{"formula": "CoNi₂Cu₃", "sg": "Pmmm", "xc": "DFT-PBEsol", "remark": "another spin order may be lower", "magnetic moment [μB/formula unit]": 2.71}
{"formula": "CsLi₄Cl₅", "sg": "F4̄3m", "xc": "DFT-PBE", "magnetic moment [μB per formula unit]": 0.00}
{"formula": "Li₃Sn", "sg": "R3̄m", "xc": "DFT-PBE", "net moment per formula unit [μB]": 0.00}
{"formula": "Be₄PoSe₃", "sg": "P3m1", "xc": "r2SCAN+rVV10", "net moment [μB/formula unit]": 0.00}
{"formula": "KOsO₃", "sg": "R3̄", "xc": "r2SCAN+rVV10", "net magnetic moment per formula unit [μB]": 0.00}
{"formula": "CoNi4", "sg": "C2/m", "xc": "DFT (r2SCAN)", "remark": "another spin order may be lower", "magnetic moment per formula unit [μB]": 4.63}
{"formula": "tetragonal PbTiO3", "sg": "P4mm", "xc": "DFT (r2SCAN)", "magnetic moment [μB/formula unit]": 0.00}
{"formula": "Dion–Jacobson layered perovskite RbCa₂Nb₃O₁₀", "xc": "hybrid DFT (HSE06)", "magnetic moment [μB per formula unit]": 0.00}
{"formula": "BaAgBi", "sg": "P6₃/mmc", "xc": "DFT (r2SCAN)", "net magnetic moment [μB/formula unit]": 0.00}
{"formula": "La₂ZnO₄", "sg": "Cmce", "xc": "DFT (r2SCAN)", "net moment [μB per formula unit]": 0.00}
{"formula": "MgW₂MoN₆", "sg": "Cmcm", "xc": "DFT (r2SCAN)", "remark": "the magnetic order is undecided", "magnetic moment [μB per formula unit]": 1.33}
{"formula": "Na₃CoCr₃O₈", "sg": "R3̄m", "xc": "r2SCAN+U", "net moment per formula unit [μB]": 0.00}
{"formula": "Cr₂P₅O₁₆", "sg": "P2/c", "xc": "DFT (r2SCAN)", "total magnetic moment per formula unit [μB]": 5.00}
{"formula": "Rb₄AgU₃S₈", "sg": "R3̄m", "xc": "r2SCAN+rVV10", "magnetic moment [μB per formula unit]": 7.00}
{"formula": "Cs₂Rh₂NpS₆", "sg": "C2/m", "xc": "r2SCAN+rVV10", "magnetic moment [μB/formula unit]": 0.00}
{"formula": "Sb₂O₃", "sg": "R3̄c", "xc": "DFT (r2SCAN)", "total magnetic moment [μB per formula unit]": 0.00}
{"formula": "Zr₈Rh₉Sb₉", "sg": "I4̄m2", "xc": "DFT (r2SCAN)", "remark": "the magnetic order is undecided", "magnetic moment [μB/formula unit]": 0.00}
{"formula": "NaLi₄F₅", "sg": "I4/m", "xc": "hybrid DFT (HSE06)", "magnetic moment per formula unit [μB]": 0.00}
{"formula": "YTh2FeSb6", "sg": "C2", "xc": "DFT (r2SCAN)", "net moment [μB per formula unit]": 0.00}
{"formula": "ZrTa2N", "sg": "P4/nmm", "xc": "DFT (r2SCAN)", "magnetic moment [μB/formula unit]": 0.00}
{"formula": "18H-SiC", "xc": "HSE06+D3", "net magnetic moment per formula unit [μB]": 0.00}
{"formula": "NiFe", "sg": "Pm3̄m", "xc": "rSCAN", "magnetic moment [μB/formula unit]": 3.81}
{"formula": "KCl", "xc": "hybrid DFT (HSE06)", "magnetic moment [μB per formula unit]": 0.00}
{"formula": "TlLa₇GaAl₇O₂₄", "sg": "R3", "xc": "r2SCANh", "magnetic moment [μB per formula unit]": 0.00}
{"formula": "Cu₂Au₂TiO₄", "sg": "P2₁/m", "xc": "r2SCAN+U", "magnetic moment [μB/formula unit]": 0.24}
{"formula": "CoPtNi₄", "sg": "C2/m", "xc": "DFT-PBEsol", "remark": "another spin order may be lower", "total spin moment [μB per formula unit]": 4.71}
{"formula": "LaBe₂N₂", "sg": "I4₁/amd", "xc": "DFT (r2SCAN)", "total magnetic moment [μB per formula unit]": 0.00}
{"formula": "Bi4O5S", "sg": "Ccc2", "xc": "DFT (r2SCAN)", "net magnetic moment [μB/formula unit]": 0.00}
{"formula": "CaMn8O16", "sg": "Pc", "xc": "r2SCAN+U", "magnetic moment per formula unit [μB]": 0.00}
{"formula": "Ta₃CoB₄", "sg": "Immm", "xc": "DFT-PBE", "net magnetic moment per formula unit [μB]": 0.00}
{"formula": "K₂PdI₃Br₃", "sg": "R3m", "xc": "DFT (r2SCAN)", "magnetic moment per formula unit [μB]": 0.00}
{"formula": "Cu2MoCl6", "sg": "R-3", "xc": "r2SCAN+rVV10", "remark": "another spin order may be lower", "total magnetic moment [μB/formula unit]": 2.00}